Nb₂CrMn (Fm3̄m) / LDA / unit cell volume 220.5 Å³ / number of atoms in the cell 16 / volume per atom 13.78 Å³
Zr₂PtGa₂ (P4/mbm) / PBEsol / unit cell volume (10 atoms) 174.5 Å³
Y₅Pd₂Bi (I4/mcm) / r2SCAN+rVV10 / unit cell volume 829.8 Å³ / number of formula units Z 4
MnP₂O₇ (C2/m) / r2SCAN+U / unit cell volume 592.8 Å³ / number of formula units Z 4 / volume per atom 14.82 Å³
RbInBiH (P3m1) / SG4 / unit cell volume (4 atoms) 121.1 Å³
cementite (Fe3C) (Pnma) / HSE06 / unit cell volume (Z = 4) 163.5 Å³
ScNiNS (P4/mmm) / r2SCAN / unit cell volume (4 atoms) 51.66 Å³ / volume per atom 12.91 Å³
AlGeS (R3̄m) / r2SCAN+D4 / unit cell volume (hexagonal axes) 399.1 Å³ / number of formula units Z 6
ZnCd₃Te₄ (P4̄3m) / PET-OMAD-S (machine-learned potential) / unit cell volume 260.6 Å³ / number of formula units Z 1
CaBeGe (P6₃/mmc) / r2SCAN / unit cell volume 233.2 Å³ / number of atoms in the cell 12
Hf₄N₃ (R3m) / PBEsol / unit cell volume (hexagonal axes, Z = 3) 272.8 Å³
TaNbWAg₃ (Pm) / PBEsol / unit cell volume (Z = 1) 99.08 Å³ / volume per atom 16.51 Å³
UO2Cl2 (R-3m) / r2SCAN+D3(BJ) / unit cell volume (hexagonal axes) 293.9 Å³ / number of formula units Z 3
CSi2O6 (C222) / SevenNet-l3i5 (machine-learned potential) / unit cell volume (18 atoms) 212.9 Å³
CrB-type ScSi / r2SCAN / unit cell volume 144.8 Å³ / number of atoms in the cell 8
Cu₆P₂S (Immm) / r2SCAN / unit cell volume (Z = 2) 248.0 Å³
Ti₂TaMo₆ (C2/m) / r2SCAN / unit cell volume 287.1 Å³ / number of atoms in the cell 18 / volume per atom 15.95 Å³
CsRb₂MgBr₅ (Immm) / PET-MAD-S 1.6+D3(BJ) (machine-learned potential) / unit cell volume (Z = 2) 653.5 Å³
HfSnSeTe₃ (Pm) / r2SCAN+rVV10 / unit cell volume (6 atoms) 187.3 Å³
SrCa₂Zn (P4/mmm) / r2SCAN / unit cell volume (4 atoms) 144.2 Å³
SnP4F2 (Pm) / optB86b-vdW / unit cell volume 132.7 Å³ / number of atoms in the cell 7
La2PtPdP2 (Amm2) / r2SCAN / unit cell volume 253.8 Å³ / number of formula units Z 2
C24H20Mn3N10O10 (P-1) / r2SCAN+rVV10 / unit cell volume 679.4 Å³ / number of formula units Z 1
NbSiAs (P4/nmm) / PBEsol / unit cell volume (Z = 2) 95.10 Å³